Computed values

Crystal; Space group; Case; Functional; Remark; E_form (E_F at midgap) [eV]
monoclinic Cu₂CdGeTeS₃; Cm; N replacing Te (NTe), in the growth that favours it most; r2SCAN with HSE06 band edges; -; 2.66
monoclinic Cu₂HgGeTe₂Se₂; C2; vacant Ge site (VGe), in the growth that favours it most; r2SCAN+rVV10 with HSE06 band edges; further charges may be stable; 1.99
chalcopyrite AgInSe₂; -; vacant Ag site (VAg), in the growth that favours it most; r2SCAN+rVV10 with HSE06 band edges; -; 0.30
rhombohedral KTbS₂; R-3m; Mg replacing Tb (MgTb), in the growth that favours it most; r2SCAN+rVV10 with HSE06 band edges; -; 0.24
Cu2HgSiSe4; Pmn21; F on Se's site, site 4b at 0.23 0.16 0.36, in the growth that favours it most; r2SCAN with HSE06 band edges; -; 1.08
orthorhombic KNa₂YSi₆O₁₅; Imma; K antisite on the Na site (KNa), in the growth that favours it most; r2SCAN with HSE06 band edges; -; 0.36
monoclinic Sb₂Se₃; C2/m; native Se interstitial (Seᵢ), in the growth that favours it most; r2SCAN+rVV10 with HSE06 band edges; -; 1.11
trigonal TlPt₂Se₃; P-3m1; vacant Pt site (VPt), site 3e at 0.5 0 0, in the growth that favours it most; r2SCAN with HSE06 band edges; further charges may be stable; 0.60
monoclinic SrAl₂O₄; P2₁; F replacing O (FO), site 2a at 0.1 0.51 0.73, in the growth that favours it most; r2SCAN with HSE06 band edges; -; 0.04
triclinic Y₃BiO₇; P-1; Cl replacing O (ClO), site 2i at 0.07 0.65 0.62, in equilibrium with the phases into which the crystal would decompose; r2SCAN with HSE06 band edges; further charges may be stable; 2.46
WZ AlAs; -; N replacing As (NAs), in the growth that favours it most; r2SCAN with HSE06 band edges; -; 2.10
cubic MgTiIrAl; F-43m; C replacing Al (CAl), in the growth that favours it most; r2SCAN with HSE06 band edges; further charges may be stable; 2.78
monoclinic In₆Se₇; P2₁/m; vacant In site (VIn), site 2e at 0.47 0.25 0.77, in the growth that favours it most; r2SCAN+rVV10 with HSE06 band edges; -; -0.11
monoclinic Mg₃Se₂S; Cc; F replacing Se (FSe), site 4a at 0.38 0.25 0.63, in the growth that favours it most; r2SCAN+rVV10 with HSE06 band edges; -; 0.95
tetragonal rutile SnO₂; -; Si replacing Sn (SiSn), in the growth that favours it most; r2SCAN with HSE06 band edges; -; 1.72
orthorhombic KNaTe; Pnma; Mg replacing Na (MgNa), in the growth that favours it most; r2SCAN+rVV10 with HSE06 band edges; further charges may be stable; -0.22
Cu8SiSe6; Pmn21; Al on Si's site, in the growth that favours it most; r2SCAN with HSE06 band edges; By its imaginary polar vibration the perfect crystal would distort at 0 K, and these numbers are for the undistorted form; 0.26
tetragonal MgHgSn₂P₄; I-4; Eu replacing Hg (EuHg), in the growth that favours it most; r2SCAN+rVV10 with HSE06 band edges; -; 1.24
rhombohedral TlDySe₂; R-3m; native Se interstitial (Seᵢ), in the growth that favours it most; r2SCAN+rVV10 with HSE06 band edges; further charges may be stable; 1.44
tetragonal Ag₂BeSnS₄; I-4; Al replacing Sn (AlSn), in the growth that favours it most; r2SCAN with HSE06 band edges; -; 0.31
tetragonal Al₂Sn(BO₃)₂F₂; I4₁/amd; Cl replacing O (ClO), site 32i at 0.1 0.13 0.72, in the growth that favours it most; r2SCAN with HSE06 band edges; -; 2.41
rhombohedral Bi₂Se₂S; R3m; S antisite on the Bi site (SBi), site 3a at 0 0 0.2, in the growth that favours it most; r2SCAN+rVV10 with HSE06 band edges; -; 1.10
zinc-blende InSb; F-43m; interstitial Cr, in the growth that favours it most; r2SCAN+rVV10 with HSE06 band edges; further charges may be stable; 1.17
1T-HfS₂; P-3m1; native S interstitial (Sᵢ), in the growth that favours it most; r2SCAN+rVV10 with HSE06 band edges; -; 1.64